First-principles data

[r2SCAN+rVV10] La6Bi3Sb2Te in C2/m: E_form = -1.49 eV per atom
[r2SCAN+SOC] Mg2La2Ag2Si3Ge in C2: E_form = -0.53 eV per atom
[r²SCAN] CaNi3ZnC in P6/mmm: E_form = -0.26 eV per atom
[HSEsol] Bi3(TeO6)(BO3) in P63: E_form = -1.48 eV per atom
[PET-OMAD-S (machine-learned potential)] NbMo5 in P-3m1: E_form = -0.05 eV per atom
[r²SCAN] CrN2 in P63/mmc: E_form = -0.34 eV per atom
[LDA] BaAl2Ga2 in I4/mmm: E_form = -0.42 eV per atom
[LDA] Cd10S2Te3Se5 in Pm (remark: doubtful: it includes the strain energy of another functional's geometry): E_form = -0.46 eV per atom
[r²SCAN] CaAuSi in P-6m2: E_form = -0.71 eV per atom
[r²SCAN] Na2Cr2TiSe6 in C2/m: E_form = -1.16 eV per atom
[r²SCAN] CaY(BO3)2 in R-3: E_form = -2.94 eV per atom
[r²SCAN] Sc4Mg5In in C2/m: E_form = -0.15 eV per atom
[PET-OMat-S (machine-learned potential)] Li4MnNiGe2S8 in Amm2: E_form = -0.76 eV per atom
[r²SCAN] CaMgSn2O6 in Imm2: E_form = -2.32 eV per atom
[PET-OMat-S (machine-learned potential)] TiTcNiAl in F-43m: E_form = -0.53 eV per atom
[r²SCAN] HfNbN2 in P4/mmm: E_form = -1.52 eV per atom
[r²SCAN] YSe2 in C2/m: E_form = -1.77 eV per atom
[r2SCAN+rVV10] BaAs2Te2Se6 in P-1: E_form = -0.43 eV per atom
[MACE-MPA-0 (machine-learned potential)] NiPdAu2Sn8 in I4/mmm: E_form = -0.20 eV per atom
[r²SCAN] In3GaTeSeS2 in Pm, 1 + 1 superlattice (remark: doubtful: it includes the strain energy of another functional's geometry): E_form = -0.57 eV per atom
[r2SCAN+rVV10] CeSb3S6 in P21/m: E_form = -0.84 eV per atom
[PBEsol] KNaNb2O6 in Pmma, 2 + 2 superlattice: E_form = -2.58 eV per atom
[r²SCAN] Sc2MgIn in Pmmm: E_form = -0.32 eV per atom
[r²SCAN] Cu2InAlS4 in I-4: E_form = -0.80 eV per atom
[r²SCAN] Zr3Cu4Sn4 in Immm: E_form = -0.29 eV per atom
[r²SCAN] Na3Cu2AuC6 in C2/m: E_form = 0.19 eV per atom
[SOGGA] Li2GeO3 in Imm2 (remark: doubtful: it includes the strain energy of another functional's geometry): E_form = -1.97 eV per atom
[r²SCAN] Rb2NaAuF6 in I4/m: E_form = -2.32 eV per atom
[r2SCAN+D4] L21 Ni2TaAl: E_form = -0.47 eV per atom
[r²SCAN] Ca2PdZn3Ga4 in P-4m2: E_form = -0.47 eV per atom
[r²SCAN] MgCdS2 in P-4m2: E_form = -1.23 eV per atom
[r²SCAN] Ba3Ga4Al2 in C2/m: E_form = -0.47 eV per atom